- Cu-Al compound Cu3Al5 in No. 12, 16 GPa: r2SCAN longest distance from Cu to its first shell of neighbours 2.687 Å, change in volume -10.43 %